DFT results

IrTi (space group Amm2, no. 38) / DFT-r2SCAN / E_f: -0.92 eV/atom
InSSbSn (space group R3m, no. 160) / r²SCAN+rVV10 / E_f: -0.28 eV/atom
VCu2Zn3 (space group P4/mmm) / DFT-r2SCAN / E_f: -0.12 eV/atom
C14H6Ag2N2O10U (space group P-1) / r²SCAN+rVV10 / E_f: -0.71 eV/atom
CrRuTe3 (space group Imm2) / r²SCAN+rVV10 / E_f: -0.36 eV/atom
Ag2GeS3 (space group Imm2) / DFT-r2SCAN / E_f: -0.27 eV/atom; vs measured: Ag2GeS3 (Cmc21): formation enthalpy = -198 kJ/mol, or -0.342 eV/atom (298 K, EMF)
Hf2Si2TaW (space group P21/m, no. 11), 4 + 4 superlattice / PET-OMat-S (machine-learned potential) / E_f: -0.65 eV/atom
Ag2Cd2P4Sr3 (space group P-3m1, no. 164) / PET-OMat-S (machine-learned potential) / E_f: -0.69 eV/atom